Simulation summary

1. amorphous Sn65Zn22W13 oxide: r2SCAN+rVV10 (remark: a learned potential made the glass) site-averaged O Born charge -2.08 e, site-averaged Sn Born charge 4.19 e, site-averaged W Born charge 5.71 e, site-averaged Zn Born charge 2.25 e
2. amorphous Si74Mg18B8 oxynitride with 15% N: r2SCAN+rVV10 (remark: a learned potential made the glass; the cells have voids) site-averaged B Born charge 2.00 e, site-averaged Mg Born charge 2.04 e, site-averaged N Born charge -1.98 e, site-averaged O Born charge -1.72 e, site-averaged Si Born charge 3.23 e
3. amorphous Hf59Sc17Zr15Si9 oxide: r2SCAN+rVV10 (remark: a learned potential made the glass) site-averaged Hf Born charge 4.95 e, site-averaged O Born charge -2.43 e, site-averaged Sc Born charge 3.77 e, site-averaged Si Born charge 3.56 e, site-averaged Zr Born charge 5.01 e
4. amorphous (Al2O3)0.389(SiO2)0.319(CaO)0.292: r2SCAN+rVV10 (remark: a learned potential made the glass) site-averaged Al Born charge 2.62 e, site-averaged Ca Born charge 2.36 e, site-averaged O Born charge -1.77 e, site-averaged Si Born charge 3.05 e
5. amorphous (Ta2O5)0.37(TiO2)0.519(Bi2O3)0.111: r2SCAN+rVV10 (remark: a learned potential made the glass) site-averaged Bi Born charge 4.60 e, site-averaged O Born charge -2.62 e, site-averaged Ta Born charge 6.38 e, site-averaged Ti Born charge 5.11 e